PET-OMAD-S (machine-learned potential) predicts that InGa3PSb3 (space group Amm2) has a unit cell volume of 442.0 Å³ and a number of formula units Z of 2. PET-OMat-S (machine-learned potential) predicts that Fe6Co6PtNi (space group P4mm) has a cell volume of 164.3 Å³ and a number of atoms in the cell of 14.